The (110) surface of monoclinic Pd₇Al₃ in C2/m, monoclinic (15.4 Å film) was studied in r2SCAN+D3(BJ), where its theoretical band-gap energy equals 0.0 eV.
As4S4 in P21/c was studied in HSE06+D3, where its theoretical band-gap energy equals 2.4 eV. In the lab, As4S4 (P21/c) shows a band gap of 2.5 eV (realgar).
orthorhombic Rb₂Cd₂BrCl₅ in Pmc2₁, orthorhombic was studied in hybrid DFT (HSE06), where its theoretical band-gap energy equals 3.4 eV.
hexagonal Sc₆TcTl₂ in P6̄2m, hexagonal was studied in DFT (r2SCAN), where its theoretical band-gap energy equals 0.0 eV.